* La6FeRh2 (space group No. 14), 57Fe Mössbauer spectrum: r²SCAN isomeric shift of Fe referred to alpha iron -0.67 mm/s, electric quadrupole splitting at the iron nucleus -0.63 mm/s, Vzz(Fe) -3.67 ×10²¹ V/m², (Vxx − Vyy)/Vzz at the Fe site 0.41